DFT results

| Compound | Symmetry | System | Method | Electron effective mass [m₀] |
|---|---|---|---|---|
| LaYSn2Sb2O12 | P31m | +0.75% biaxial strain in the (0001) plane | GGA-PBEsol | 0.49 |
| Cu6SnO8 | Fm-3m | - | r²SCAN | 2.60 |